First-principles data

Calculations on zircon-type ScAsO₄ (No. 141) with DFT-r2SCAN yield a conventional cell volume of 277.0 Å³ and a number of formula units Z of 4.
Calculations on Y₃Sc₃InN₇ (No. 160) with DFT-PBEsol yield a unit cell volume (hexagonal axes, Z = 3) of 533.4 Å³.
Calculations on Ce₂Mg₂Zn₁₅ (No. 166) with DFT-r2SCAN yield a volume of the unit cell (hexagonal axes, Z = 3) of 946.2 Å³.
With MACE-MPA-0 (machine-learned potential), we obtain for WRu (No. 221) a volume of the unit cell of 30.07 Å³, a number of atoms in the cell of 2 and a volume per atom of 15.04 Å³.